## Po1 Y1 (No. 225)
PET-MAD-S 1.6 (machine-learned potential) results
unit cell volume: 253.4 Å³
number of atoms in the cell: 8
volume per atom: 31.67 Å³

## Hf6N5 (C2/m)
PBEsol results
unit cell volume: 273.1 Å³
number of atoms in the cell: 22
volume per atom: 12.41 Å³

## Ni3Al (P-6m2)
EAM (force field) results
unit cell volume: 46.44 Å³
number of formula units Z: 1

## thallium copper beryllium fluoride Tl2CuBeF6 (No. 11)
r2SCAN results
unit cell volume (Z = 2): 334.6 Å³
volume per atom: 16.73 Å³

## Tl2BeI4 (P21)
r2SCAN+rVV10 results
unit cell volume: 511.1 Å³
number of atoms in the cell: 14

## WRu2Ga (P4/mmm)
WC results
unit cell volume: 56.47 Å³
number of formula units Z: 1

## silicon (No. 206)
PET-MAD-S 1.6 (machine-learned potential) results
unit cell volume: 293.7 Å³
number of atoms in the cell: 16

## iridium dioxide (No. 136)
PET-OMat-S (machine-learned potential) results
unit cell volume: 65.80 Å³
number of formula units Z: 2

## Al1 B2 N3 (No. 119)
optB86b-vdW results
unit cell volume: 88.27 Å³
number of atoms in the cell: 12
volume per atom: 7.356 Å³

## ordered Rb2Se0.5Te0.5 (No. 166)
r2SCAN results
unit cell volume (hexagonal axes): 859.9 Å³
number of atoms in the cell: 18
volume per atom: 47.77 Å³

## zincblende mercuric selenide
PET-OMAD-S (machine-learned potential) results
unit cell volume: 230.7 Å³
number of formula units Z: 4
volume per atom: 28.84 Å³

## lanthanum cobalt nickel phosphide LaCoNiP2 (No. 119)
r2SCAN results
unit cell volume (10 atoms): 161.3 Å³

## KYbW2O8 (C2/c)
AM05 results
unit cell volume: 626.4 Å³
number of atoms in the cell: 48
volume per atom: 13.05 Å³

## copper cadmium tin oxide Cu2CdSnO4 (No. 164)
PBEsol results
unit cell volume (8 atoms): 115.8 Å³

## Al2Ni3In intermetallic (No. 166)
PET-OMat-S (machine-learned potential) results
unit cell volume (hexagonal axes): 258.6 Å³
number of formula units Z: 3

## tin molybdenum sulfide SnMoS4 (No. 156)
rev-vdW-DF2 results
unit cell volume: 122.4 Å³
number of formula units Z: 1

## 9R-ZnS (R3m)
PBEsol results
unit cell volume (hexagonal axes): 345.9 Å³
number of atoms in the cell: 18
volume per atom: 19.22 Å³

## holmium cobalt gallium germanide Ho3Co3GaGe8 (No. 221)
PBE results
unit cell volume: 254.7 Å³
number of formula units Z: 1
volume per atom: 16.98 Å³

## Hg2 S1 Te1 (No. 115)
LDA results
unit cell volume: 116.5 Å³
number of formula units Z: 1

## potassium indium plutonium chloride KIn2PuCl6 (No. 5)
r2SCAN+U results
unit cell volume (Z = 2): 687.2 Å³

## SbAlCl6 (C2/m)
rev-vdW-DF2 results
unit cell volume: 934.0 Å³
number of formula units Z: 4
volume per atom: 29.19 Å³

## CsNa2YCl6 (R3)
r2SCAN+D3(BJ)-ATM results
unit cell volume (hexagonal axes, 30 atoms): 867.5 Å³

## spinel zinc rhodium oxide
r2SCAN results
unit cell volume: 618.6 Å³
number of atoms in the cell: 56

## indium gallium aluminum oxide In2GaAlO6 (No. 8)
vdW-DF-cx results
unit cell volume: 235.8 Å³
number of atoms in the cell: 20